First-principles data

With r2SCAN+U, we obtain for monoclinic Mn2 O14 P4 Si1 (C2/c) (at a temperature of 300 K) a 50% quantile of the κL-weighted phonon frequency distribution of 62 cm^-1 and a 90% quantile of the κL-weighted phonon frequency distribution of 313 cm^-1.
Calculations on monoclinic Co2 Cu1 (P2/m) with EV93 yield a N(E) within ~0.2 eV of EF of 1.004 states/eV per atom, an electron spin polarization in an energy window around EF of -69.92 % and a maximum local spin moment of 1.722 μ_B.
With HSE06, we obtain for orthorhombic Bi2 Cs2 In1 Na1 (Ibam) a calculated minimum direct band gap of 0.88 eV, a calculated SOC-corrected band gap of 0.19 eV and a calculated spin-orbit-corrected direct band-gap energy of 0.30 eV.
Calculations on the In₀.₁₈₇₅Ga₀.₈₁₂₅As₀.₃₁₂₅P₀.₆₈₇₅–AlₓGa₁₋ₓP (x = 0.125) heterointerface, strained to Al₀.₁₂₅Ga₀.₈₇₅P (001) with HSE06+SOC yield a conduction band offset of Al₀.₁₂₅Ga₀.₈₇₅P with respect to In₀.₁₈₇₅Ga₀.₈₁₂₅As₀.₃₁₂₅P₀.₆₈₇₅ of -0.0106 eV, a valence band offset of In₀.₁₈₇₅Ga₀.₈₁₂₅As₀.₃₁₂₅P₀.₆₈₇₅ with respect to Al₀.₁₂₅Ga₀.₈₇₅P of 0.431 eV, a calculated band gap Eg of In₀.₁₈₇₅Ga₀.₈₁₂₅As₀.₃₁₂₅P₀.₆₈₇₅ of 1.82 eV and a calculated band gap Eg of Al₀.₁₂₅Ga₀.₈₇₅P of 2.24 eV.
With LDA, we obtain for orthorhombic Nb2 Si6 Ta1 (C222) a N(E) within ~0.4 eV of EF of 0.314 states/eV per atom.
Calculations on the 237Np Mössbauer spectrum of trigonal Br6 Cs1 Np1 Tl1 (P3̄1c) with r2SCAN yield a Np isomer shift δ (vs. NpAl₂) of -2 mm/s.
With r2SCAN, we obtain for the (102) surface of CoSi3P3 (P21) (ending in Si over P) a perpendicular relaxation of the outermost silicon atoms away from the slab's central plane of -0.36 Å.
With PBEsol+DMFT, we obtain for Ni_{In} in B1 InAs (substituted fraction x = 1/16) a maximum dynamically screened moment of a d shell in the paramagnetic state of 0.045 μ_B and a highest instantaneous on-site magnetic moment of the d electrons of 1.033 μ_B.
With PBEsol, we obtain for KCaCoH6 (F-43m) a static εr of 10.3.
With r2SCAN, we obtain for monoclinic Co1 Fe3 P4 (Pm) a bulk modulus B of 187 GPa.
With r2SCAN+U, we obtain for orthorhombic Ca1 Cr1 F7 Sr1 (Pnma) a band-gap shift per unit pressure of 13.1 meV/GPa, a calculated band gap volume deformation potential of -0.90 eV, a calculated direct-gap volume deformation potential aV of -0.86 eV, a d(log moment)/d(log volume) of 0.03 and a hydrostatic bulk modulus of 68.3 GPa.
Calculations on cubic La1 Rh1 Te1 (F4̄3m) with RPA@r2SCAN yield a ΔHf of -1.16 eV atom⁻¹.